DFT results

Q: What does DFT-PBEsol give for KSnSb [P63mc]?
A: The entropy at 298.15 K is 140.76 J/(mol K).

Task: estimate the DFT-PBEsol result for LiBeP [P4/nmm].
Answer: entropy at 298.15 K 52.98 J/(mol K)

Task: estimate the DFT-PBEsol result for BAl3As4 [R3m].
Answer: entropy at 298.15 K 204.72 J/(mol K)

Q: What does PET-OMAD-S (machine-learned potential) give for hexagonal ReB2 [P63/mmc]?
A: The entropy at 298.15 K is 39.72 J/(mol K).

Q: What does DFT-PBEsol give for GeSi3 [P-4m2]?
A: The entropy at 298.15 K is 90.52 J/(mol K).

Task: estimate the DFT-PBEsol result for LaGa2 [P6/mmm].
Answer: entropy at 298.15 K 122.07 J/(mol K)

Task: estimate the PET-OMAD-S (machine-learned potential) result for wurtzite AlN (at p = 10 GPa).
Answer: entropy at 298.15 K 20.20 J/(mol K)
When AlN (hexagonal, P63mc) at ambient pressure is measured, the standard entropy is 20.14 J/(mol K) (298 K).

Task: estimate the DFT-PBEsol result for wurtzite InN [P63mc].
Answer: entropy at 298.15 K 45.98 J/(mol K)
Experimentally, it has a standard entropy of 43.5 J/(mol K) (hexagonal, 298 K).

Q: What does DFT-PBE give for Os [P63/mmc]?
A: The entropy at 298.15 K is 32.91 J/(mol K).
In experiments on it, the standard entropy is 32.6 J/(mol K) (298.15 K).

Task: estimate the DFT-PBEsol result for CuAu-ordered Ga2PAs [P-4m2].
Answer: entropy at 298.15 K 118.76 J/(mol K)

Task: estimate the PET-OMAD-S (machine-learned potential) result for wurtzite InSb (from an initial WZ structure).
Answer: entropy at 298.15 K 89.84 J/(mol K)
Experiment gives InSb (F-43m) a standard entropy of 86.2 J/(mol K) (298.15 K).

Q: What does DFT-PBEsol give for NaLaO2 [R-3m]?
A: The entropy at 298.15 K is 111.52 J/(mol K).

Task: estimate the DFT-PBEsol result for hexagonal close-packed Tc.
Answer: entropy at 298.15 K 32.53 J/(mol K)

Q: What does DFT-PBEsol give for MgPt [P-6m2]?
A: The entropy at 298.15 K is 70.34 J/(mol K).

Task: estimate the PET-OMAD-S (machine-learned potential) result for InAlAsSb [P3m1].
Answer: entropy at 298.15 K 147.20 J/(mol K)

Task: estimate the PET-OMAD-S (machine-learned potential) result for C16 Al2Cu (at p = 1.5 GPa).
Answer: entropy at 298.15 K 85.71 J/(mol K)